First-principles data

formula & space group & method & remark & result \\
\hline
tetragonal AgInS$_4$Si & I-4 & DFT (r2SCAN) & - & EFG V$_{zz}$ (Si) 1.03 ×10²¹ V/m²; asymmetry parameter η of the Si EFG tensor 0.00; EFG V$_{zz}$ (S) -10.7 ×10²¹ V/m²; asymmetry parameter η of the S EFG tensor 0.79; S quadrupolar coupling constant C$_Q$ (absolute value) 18.0 MHz; S NQR frequency ν$_{NQR}$ (highest line) 9.89 MHz \\
trigonal strontium lanthanum gold phosphide SrLaAu$_2$P$_2$ & P-3m1 & WC & without LO-TO splitting & top zone-centre optical mode 275 cm^-1 \\